Calculated properties

Measurements on Ni(SCN)2 (C2/m) find a formation enthalpy of 22.8 kcal/mol (298 K). Calculations on Ni(SCN)2 in C2/m with r2SCAN+rVV10 yield an E$_f$ of 0.10 eV atom⁻¹. With HSE06, we obtain for BeCd$_6$Te$_7$ in R3, #146 an E$_f$ of -0.56 eV atom⁻¹.